Computed values

DFT-r2SCAN predicts that Ag2TcF6 (P42/mnm) has a V/N of 15.9 Å³/atom.
r2SCAN+rVV10 gives a disordered solid solution of Ti3Te2Se2 (C2/m) a site-averaged size of the atomic-sphere spin moment on titanium of 0.77 μB.